First-principles data

formula	space group	method	Cs-site V_zz [×10²¹ V/m²]	(V_xx − V_yy)/V_zz at the Cs site	absolute value of the nuclear quadrupole coupling constant of cesium [MHz]	highest-frequency Cs NQR line [MHz]
CsIn2PuI6	P1	r2SCAN+U	2.44	0.84	0.202	0.040